First-principles data

Formula; Symmetry; System; Method; Remark; Result
orthorhombic K₃Au₅Pb; Imma, No. 74; -; DFT (r2SCAN); -; "field gradient Vzz (Pb) 37.0 ×10²¹ V/m²; field gradient's asymmetry (Pb) 0.17"
La2Pt4Al3Si; C222; Ga substituting for Pt (site 3 of 3), 1 in 12; DFT-PBEsol; -; substitution energy 1.46 eV
NiₓZn₁₋ₓWO₄ (x = 0.875); P2/c, No. 13; random-alloy phase; r²SCAN+U; -; energy of formation -1.96 eV/atom
monoclinic SiBr₂Cl₂ (dibromodichlorosilane); P2₁/c, No. 14; (011) surface; r²SCAN+rVV10; -; surface ionization energy 7.51 eV
hexagonal CaRhAs; P-62m, No. 189; -; DFT (r2SCAN); -; "permittivity at 633 nm (ε1) 1.4; permittivity at 633 nm (ε2) 11"
tetragonal LuTe (lutetium monotelluride); P4/nmm, No. 129; -; DFT (r2SCAN); -; "density 9.192 g/cm³; mean distance to the nearest neighbour 3.008 Å; lattice constant a 4.119 Å; lattice constant c 6.444 Å; mean distance from the Lu site to its 10 nearest neighbours 3.324 Å"
HfZrO4; Pc; Al on Hf's site next to Sc on Hf's site, an ordered alloy; DFT (r2SCAN); the host may rearrange around Al_Hf–Sc_Hf(0); metastable transition level above valence band (0/-1) 0.81 eV
cubic Sn₂ClF₃; P2₁3, No. 198; -; hybrid DFT (HSE06); -; calculated band gap 4.56 eV
monoclinic Pd₇Cu₂; C2/m, No. 12; -; DFT (r2SCAN); -; "electrons per atom (filled shells, Pd 4d) 9.3; band centre from the Fermi level (filled shells, Pd 4d) -2.56 eV; electrons per atom (filled shells, Cu 3d) 9.8; band centre from the Fermi level (filled shells, Cu 3d) -2.00 eV"
rhombohedral Hg₅Te₄Se; R3m, No. 160; -; r²SCAN + spin-orbit coupling; The undoped crystal's own electrons and holes change the coefficient by 10 μV/K or more up to 10¹⁹ per cm³ at 300 K, up to 10²⁰ at 600 K and up to 10²⁰ at 900 K, and the second set's often at heavier doping and lower temperature too. Those values, of which some even have their sign reversed, hang on the overlap, and on giving electrons and holes the same relaxation time. r2SCAN can close a real gap. HSE06 gives these bands no gap; "undoped carriers of each sign (300 K) 4.9e+18 per cm³; undoped carriers of each sign (600 K) 1.7e+19 per cm³; undoped carriers of each sign (900 K) 3.4e+19 per cm³"
hexagonal YGaO₃; P6₃cm, No. 185; neutral missing Y atom, yttrium-rich environment, lattice site 4b: x/a = 1/3, y/b = 2/3, z/c = 0.04; DFT (r2SCAN); -; "unrelaxed formation energy 15.90 eV; change of net moment 1 μB"
monoclinic Li₂Mg₈Ni; C2/m, No. 12; -; DFT (r2SCAN); -; "field gradient Vzz (Li) -0.02 ×10²¹ V/m²; field gradient Vzz (Ni) -1.13 ×10²¹ V/m²; field gradient's asymmetry (Ni) 0.67; quadrupole coupling size (Ni) 4.41 MHz; highest NQR line (Ni) 2.37 MHz"
BiMn2O6; P-31m; -; r²SCAN+U; -; "energy above hull 0.0 meV/atom; density 6.87 g/cm³; formation energy with spin-orbit coupling -1.597 eV/atom"
PbNiO3; R3c; -; hybrid DFT (HSE06); -; calculated band gap 1.03 eV
CaFeB4; Cmmm; -; DFT (r2SCAN); -; largest spin moment within a sphere 1.27 μB
Cs2Rb2HFBr2; P2/m; -; DFT (LDA); -; energy of formation -1.71 eV/atom
rhombohedral Y₂Ni₁₅Ru₂; R-3m, No. 166; -; DFT (r2SCAN); -; "magnetisation 0.51 T; spin polarisation at Fermi level -58 %"
m-zirconia; -; vacancy-H pair (v_Zr–Hᵢ); DFT (r2SCAN); "the host may rearrange around v_Zr–H_i(+1); the host may rearrange around v_Zr–H_i(0)"; transition level above valence band (+1/0) 0.65 eV
zincblende gallium phosphide; -; -; a thermal average over PBEsol's bands (fitted to HSE06's); -; electrons' conductivity mass on HSE06's bands 0.352 mₑ
In₀.₁₃Ge₀.₁₉Se₀.₆₈ glass; -; -; r²SCAN+rVV10; a learned potential made the glass; "density 4.680 g/cm³; Young's modulus 20.300 GPa; mean coordination 2.873; mean bond length 2.494 Å; formation energy -0.289 eV/atom"
rhombohedral Ga₃Al₂P₄Bi; R3m, No. 160; -; MACE-MPA-0 (machine-learned potential); -; "shear modulus (Hill average) 28.16 GPa; Young's modulus (Hill average) 74.42 GPa; elastic constant C11 111.9 GPa; elastic constant C12 49.56 GPa; elastic constant C13 44.19 GPa; elastic constant C33 126.0 GPa"
orthorhombic Hf₂ZrN₄; Cmcm, No. 63; 300 K; DFT (r2SCAN); -; "frequency below which heat is carried in 100 nm grains (50%) 120 cm-1; frequency below which heat is carried in 100 nm grains (90%) 258 cm-1"
orthorhombic Ba₂CuO₃; Immm, No. 71; Ru substituting for Cu, sublattice concentration 1/5; DFT-PBEsol; -; "density of states within about 0.4 eV of the Fermi level 0.197 states/eV per atom; spin polarisation near the Fermi level -26.20 %; net spin moment of the cell 3.875 μB; largest spin moment on one atom 1.613 μB"
tin selenide (100) (Pnma)/tellurium(10-10) (P3₁21) interface; -; -; r²SCAN+rVV10; -; "work of separation 0.35 J/m²; shortest distance across 3.38 Å; interface dipole -0.06 eV"